{"formula": "ZrB2/CdTe(110) stack", "xc": "r²SCAN with HSE06 band edges", "remark": "this method failed a lab check: a barrier's change between two contacts on one III–V crystal; this method failed a lab check: a barrier's change between two nitrides or other such compounds on Si or Ge", "electron barrier [eV]": -0.21, "hole barrier [eV]": 1.45}